First-principles data

Calculations on Ni₉AuSn₂ (No. 123) with MACE-MPA-0 (machine-learned potential) yield a cell volume of 154.2 Å³ and a number of formula units Z of 1.
With PET-OMAD-S (machine-learned potential), we obtain for Ta₃CN₂ (No. 12) a cell volume (Z = 4) of 256.4 Å³.
Calculations on Zr2GeSiO8 (Cmm2) with PBE yield a cell volume of 264.5 Å³ and a number of formula units Z of 2.
Calculations on Li6Nb2O7 (P-1) with r²SCAN yield a cell volume of 147.4 Å³ and a number of formula units Z of 1.
Calculations on CuAsO4 (I41md) with MACE-MPA-0+D3(BJ) (machine-learned potential) yield a cell volume of 234.1 Å³, a number of atoms in the cell of 24 and a volume per atom of 9.755 Å³.
With r²SCAN, we obtain for MgCrPd14 (P4/mmm) a cell volume (16 atoms) of 238.6 Å³ and a volume per atom of 14.91 Å³.
Calculations on GaAlAs₂ (No. 156) with LDA yield a cell volume of 89.41 Å³ and a number of formula units Z of 1.
With r²SCAN, we obtain for SrCaZr₂O₆ (No. 121) a cell volume of 271.2 Å³ and a number of formula units Z of 2.
Calculations on BeSnS₂ (No. 156) with PET-MAD-S 1.6 (machine-learned potential) yield a cell volume of 93.49 Å³, a number of atoms in the cell of 4 and a volume per atom of 23.37 Å³.
With r2SCAN+rVV10, we obtain for KNa₄In₂ (No. 59) a cell volume (Z = 2) of 470.8 Å³.
Calculations on Lu₁₆W₇ReO₄₇N (No. 1) with r2SCANh yield a cell volume of 856.1 Å³ and a number of atoms in the cell of 72.
With r²SCAN, we obtain for Ba3FeO5 (I4/mcm) a cell volume (Z = 4) of 621.0 Å³ and a volume per atom of 17.25 Å³.